compound & symmetry & theory & result \\
\hline
Zn$_2$Si$_2$SbAs$_3$ & C2, No. 5 & r²SCAN+rVV10 & unit-cell volume (16 atoms) 361.9 Å³ \\
Ni$_2$RhMgC & P4/mmm, No. 123 & r2SCAN & unit-cell volume (5 atoms) 58.01 Å³ \\